Simulation summary

CaCo2TiO6 (R32) | PBEsol | conventional cell volume (hexagonal axes) 279.9 Å³ | number of formula units Z 3
TiMn2Ga3 (Cmmm) | MACE-MPA-0 (machine-learned potential) | conventional cell volume (12 atoms) 174.0 Å³
SrLaAu2P2 (P-3m1) | r²SCAN+rVV10+SOC | conventional cell volume 134.5 Å³ | number of formula units Z 1
SrPd2Ge2 (I4/mmm) | r²SCAN+rVV10 | conventional cell volume (Z = 2) 195.8 Å³ | volume per atom 19.58 Å³
Al3As2P (I-4m2) | PET-MAD-S 1.6+D3(BJ) (machine-learned potential) | conventional cell volume (12 atoms) 261.4 Å³
Cu6AsN (Fm-3m) | AM05 | conventional cell volume (Z = 4) 570.9 Å³ | volume per atom 17.84 Å³
Sc3CO2 (Cmcm) | r2SCAN | conventional cell volume (Z = 4) 285.8 Å³
ZrTi3C2 (Pm) | HSE06 | conventional cell volume 84.28 Å³ | number of atoms in the cell 6
Ge4OS3 (Pm) | rev-vdW-DF2 | conventional cell volume 158.3 Å³ | number of atoms in the cell 8 | volume per atom 19.78 Å³
Y5Sn3 (P63/mcm) | B3LYP | conventional cell volume 468.8 Å³ | number of atoms in the cell 16 | volume per atom 29.30 Å³
Cs4Ta3NbO12 (Im-3m) | SevenNet-0 (machine-learned potential) | conventional cell volume (40 atoms) 571.1 Å³
Mg3Bi2S2Cl8 (C2/m) | rev-vdW-DF2 | conventional cell volume 739.9 Å³ | number of atoms in the cell 30
rock-salt SrO | HSE06 | conventional cell volume 136.9 Å³ | number of formula units Z 4
MgCdZn2Si2O8 (Pm) | r2SCAN | conventional cell volume (14 atoms) 132.7 Å³
RuCo3NiSi10 (Imm2) | SevenNet-l3i5 (machine-learned potential) (remark: doubtful: it relaxed to a cell whose proportions differ from the given one's by over 8%) | conventional cell volume 400.3 Å³ | number of atoms in the cell 30
InSb-IV (Cmcm) | r²SCAN+rVV10 | conventional cell volume 670.3 Å³ | number of atoms in the cell 24